Simulation summary

Formula, Symmetry, Method, Result
Hf2Mn3Pt3, Pmmm, r2SCAN, conventional cell volume 125.9 Å³; number of formula units Z 1
Pb2ZnSnS4, Pmm2, PBEsol, unit cell volume (8 atoms) 183.8 Å³
Al4FeHgSe8, F-43m, PBEsol, unit cell volume 1218 Å³; number of atoms in the cell 56; volume per atom 21.76 Å³
F5KZr, Immm, r2SCAN, cell volume (14 atoms) 283.2 Å³
S2Se4Ti2Zr, P3m1, r²SCAN+D3(BJ), volume of the conventional unit cell 199.4 Å³; number of formula units Z 1; volume per atom 22.16 Å³
SrLaZn3In, P3m1, MACE-MPA-0 (machine-learned potential), unit cell volume 155.6 Å³; number of atoms in the cell 6
half-Heusler CuMgSb, F-43m, r2SCAN, unit cell volume 236.7 Å³; number of atoms in the cell 12
Fe13Sn3, Pm-3m, PBEsol, unit cell volume (16 atoms) 200.6 Å³